DFT results

orthorhombic Na3Y2(BO3)3 in Amm2 by HSE -> calculated E_gap 5.65 eV
monoclinic FeTe3O7Cl in P2_1/c by r2SCAN+U+rVV10 -> per-atom electron population of the occupied Fe(3d) states 5.7, band center ε_3d − E_VBM of occupied Fe states -5.72 eV, per-atom electron population of the occupied Te(5s) states 1.4, band center ε_5s − E_VBM of occupied Te states -8.18 eV, per-atom electron population of the occupied Te(5p) states 1.8, band center ε_5p − E_VBM of occupied Te states -4.40 eV
C3H4FeO5 in Pc by r2SCAN+U+rVV10 -> average atomic basin volume of iron from Bader analysis 9.9 Å3, average atomic basin volume of hydrogen from Bader analysis 5.7 Å3, average atomic basin volume of carbon from Bader analysis 6.2 Å3, average atomic basin volume of oxygen from Bader analysis 14.9 Å3
AuPd2In2 in I4mm, on the lattice of AuCu2In2 by HSE -> DOS within ~0.2 eV of EF 0.308 states/eV per atom
orthorhombic Sc-In-Al compound Sc2InAl in Pmmm by r²SCAN -> imaginary part of the dielectric constant due to interband transitions at 0.5 eV 63, imaginary part of the dielectric constant due to interband transitions at 0.75 eV 36, imaginary part of the dielectric constant due to interband transitions at 1 eV 26, imaginary part of the dielectric constant due to interband transitions at 1.25 eV 18, imaginary part of the dielectric constant due to interband transitions at 1.5 eV 17, imaginary part of the dielectric constant due to interband transitions at 2 eV 17
Ag3CoF6 in Immm by r2SCAN+U shifted to the HSE06 gap -> zero-frequency electronic refractive index 1.85, high-frequency dielectric constant 3.43, RI at 589 nm 1.94, long-wavelength Δn 0.031, birefringence at 589 nm 0.046, Abbe value 12
tetragonal calcium ruthenium aluminum silicide CaRuAl4Si2 in P4/mmm by r²SCAN -> N_3d(EF) of Ca in states/(eV·Ca atom) 0.17, N_4d(EF) of Ru in states/(eV·Ru atom) 0.40, N_3p(EF) of Al in states/(eV·Al atom) 0.19, N_3p(EF) of Si in states/(eV·Si atom) 0.18
Ge0.733Hg0.267Te in R3m, random mixed crystal by r2SCAN+rVV10 -> ΔEf -0.04 eV atom⁻¹
zinc blende gallium(III) arsenide, La interstitial migration, +3 charge state by HSE -> 3D migration barrier 1.35 eV
FeB2 in Pnma, at 15 GPa by r²SCAN -> calculated minimum direct band gap 0.806 eV
C8H12N2S2Zn2 in Cmc21 by r2SCAN+rVV10 -> C11 122 GPa, C12 13.5 GPa, C13 21.4 GPa, C22 34.5 GPa, C23 10.9 GPa, C33 61.4 GPa
Sn3S5Se in R3 by rev-vdW-DF2 -> volume per atom 23.6 A^3/atom